DFT results

We ran PBEsol+DMFT on Ga5 La1 Ru1 [P4/mmm] and found that its electronic heat capacity coefficient γ is 4.935 mJ/(mol K²). We ran r²SCAN+rVV10 on Rb3 S4 Ta1 [Pnma] and found that its vibrational entropy (50 K) is 64.8 J/(mol K), its vibrational entropy (100 K) is 146.4 J/(mol K), its vibrational entropy (200 K) is 256.0 J/(mol K), its vibrational entropy (298 K) is 327.2 J/(mol K), its vibrational entropy (600 K) is 461.6 J/(mol K) and its vibrational entropy (1000 K) is 562.4 J/(mol K). When Bi3 Cu1 S6 Sr1 [Pmc21] is calculated with r2SCAN, the isochoric heat capacity (50 K) is 101 J/(mol K), the isochoric heat capacity (100 K) is 183 J/(mol K), the isochoric heat capacity (200 K) is 243 J/(mol K), the isochoric heat capacity (298 K) is 260 J/(mol K), the isochoric heat capacity (600 K) is 271 J/(mol K) and the isochoric heat capacity (1000 K) is 273 J/(mol K). When La3SbTe2 [Immm] is calculated with r²SCAN+rVV10, the energy above hull is 0.0 meV/atom, the cohesive energy is 5.18 eV/atom, the states at Fermi level is 0.52 per eV per atom, the unenhanced Sommerfeld coefficient is 7.38 mJ/(mol K²), the density is 6.44 g/cm³ and the formation energy with spin-orbit coupling is -1.765 eV/atom.